Gd$_2$Cu$_2$O$_2$TeSe (space group P4mm, tetragonal); r²SCAN; electrons per atom (filled shells, Se 4p): 4.9; band centre from the valence band top (filled shells, Se 4p): -4.01 eV
Pd$_2$PtAg$_2$ (space group R-3m, rhombohedral); r²SCAN; states at the Fermi level per eV per atom of its element (Pd 4d): 0.94; states at the Fermi level per eV per atom of its element (Pt 5d): 1.23; states at the Fermi level per eV per atom of its element (Ag 4d): 0.041
Fe$_4$Co$_4$Ni$_5$ (space group I4/m, tetragonal); r²SCAN; volume: 11.0 Å³/atom
epsilon-InSe (space group P-6m2), Ru substituting for Se (site 1 of 2), 1 in 16; r²SCAN; net spin moment of the cell: 2 μB; largest spin moment on one atom: 1.780 μB
silicon(001)/europium interface; r²SCAN with HSE06 band edges; electron barrier: 0.14 eV; hole barrier: 0.98 eV
AlS (space group P6$_3$/mmc, hexagonal); r²SCAN+rVV10; calculated least direct gap: 2.72 eV
BaPH (space group R3m, rhombohedral); r²SCAN-L; hole mass (harmonic mean over directions): 0.407 m_e
NaCeBe$_2$H$_8$ (space group R-3, rhombohedral); r²SCAN shifted to the HSE06 gap; onset of direct absorption at 1 per μm: 3.42 eV; calculated onset above band gap: 0.00 eV; onset of direct absorption at 10 per μm: 6.19 eV; direct absorption at 589 nm: 0.00 per μm; efficiency of an ideal solar cell 0.5 μm thick by direct absorption: 0.8 %
C$_5$H$_7$N$_{11}$O$_6$ (space group P-1, triclinic), at 2 GPa; vdW-DF-cx (remark: doubtful); hole mass (harmonic mean over directions): 8.583 m_e
Ta$_4$NbSe$_{10}$ (space group R3m, rhombohedral); r²SCAN+rVV10; states at Fermi level with spin-orbit coupling: 0.52 per eV per atom
Sc3IrIn2Al3 (space group P-62m); PBEsol; lowest optical phonon at the zone centre (negative if imaginary): 100.3 cm⁻¹; resistivity from phonons at 300 K (in the basal plane): 27.62 μΩ cm; resistivity from phonons at 300 K (along c): 22.55 μΩ cm; electron-phonon coupling constant λ: 0.201; electrons' mean free path at 300 K: 9.565 nm
CaP (space group P-62m); r²SCAN; largest shear thickness coupling k2: 0.3 %; largest clamped film e31f: 0.13 C/m²; largest harvesting figure: 0.2 GPa
AlSe (space group P63/mmc), temperature: 600, carriers: electrons, doping: 19; phonons at Γ and the response to a field (r²SCAN+rVV10); static permittivity, as AMSET was given it: 7.6; polar phonon's effective energy: 43 meV
Hf$_3$ZrO$_8$ (space group P1, triclinic), $\mathrm{Nd_{Zr}}$; r²SCAN with HSE06 band edges; emission width at 300 K (electron capture at charge 0): 0.75 eV
YSc$_5$Mg$_6$ (space group Immm, orthorhombic); r²SCAN; states at the Fermi level: 1.16 per eV per atom
Y$_3$GeC (space group Pnma, orthorhombic); r²SCAN; plasma frequency: 1.66 eV; rms Fermi velocity: 2.26 ×10⁵ m/s; resistivity times mean free path: 44.3 ×10⁻¹⁶ Ω m²; lowest plasma frequency: 1.51 eV; highest plasma frequency: 1.78 eV; resistivity times mean free path along best axis: 38.3 ×10⁻¹⁶ Ω m²
Na$_3$Y$_2$PuTe$_6$ (space group C2/m, monoclinic); r²SCAN+rVV10; energy of formation: -1.51 eV/atom
KPO$_2$F$_2$ (space group Pnma, orthorhombic); r²SCAN; gap slope with pressure: 156 meV/GPa; calculated gap slope with log volume: -2.68 eV; calculated least direct gap slope with log volume: -2.45 eV; hydrostatic bulk modulus: 17.2 GPa
Sr$_2$GaSbS$_5$ (space group Pnma, orthorhombic); r²SCAN+rVV10; shear modulus: 22 GPa; Young's modulus: 55.3 GPa
aluminum arsenide (110) with a hexagonal silicon nitride (10-10) overlayer; r²SCAN+rVV10 with HSE06 band edges; valence offset (film less substrate): -0.736 eV; conduction offset (film less substrate): 3.07 eV
zinc-blende AlP (space group F-43m, cubic); r²SCANh; calculated least direct gap: 4.44 eV; density: 2.35 g/cm³; energy above competing phases: -607 meV/atom; vs lab value: smallest direct gap 3.6 eV (cubic, 4.2 K, at Γ point), density 2.42 g/cm³
LaRh$_3$ (space group R-3m, rhombohedral); r²SCAN; plasma energy: 3.7 eV; root mean square Fermi speed: 0.31 ×10⁶ m/s; states of both spins at Fermi level: 0.99 per eV per atom; electron phonon coupling lambda: 1.12; transport electron phonon coupling: 1.18; phonon energy below which half of the transport coupling lies: 6.4 meV
Ni2Sc2O7 (space group Fd-3m), Cl on O's site, site 48f at 0.34 0.12 0.12, in equilibrium with the phases into which the crystal would decompose; r²SCAN with HSE06 band edges (remark: further charges may be stable); formation energy with Fermi level in mid gap: 2.94 eV
Ba$_2$AlNbO$_6$ (space group P4/mmm, tetragonal), neutral $\mathrm{Al_{i}}$, 30-atom cell; TASK (remark: doubtful: the moment doesn't fit the electron count, so bands are partly filled on this k-mesh); net spin moment of the cell: 2.875 μB; largest spin moment on one atom: 0.837 μB